DFT results

VSnPtTe6 in Cm, no. 8; HSE06 (remark: another spin order may be lower); net magnetic moment 1.84 μB/formula unit
CdZn26O27 in F-43m, no. 216; HSE06; net magnetic moment 0.00 μB/formula unit
Tl2SrS2 in R-3m, no. 166; optB86b-vdW; net magnetic moment 0.00 μB/formula unit
MnNi6In in P4/mmm, no. 123; HSE06; net magnetic moment 7.06 μB/formula unit
SrHgS2 in Pnnm, no. 58; r2SCAN; net magnetic moment 0.00 μB/formula unit
Fe4N3 in R-3m, no. 166; r2SCAN; net magnetic moment 0.00 μB/formula unit
AgScSe2 in Fd-3m, no. 227; r2SCAN+rVV10; net magnetic moment 0.00 μB/formula unit
orthorhombic tellurium hexafluoride; r2SCAN+rVV10; net magnetic moment 0.00 μB/formula unit